DFT results

Compound	Space group	Method	Volume per atom [Å³ per atom]
Nd2Ru2O7	Fd-3m	r2SCAN	12.7
Ti3Ni2AgAl15	Cm	PBEsol	15.5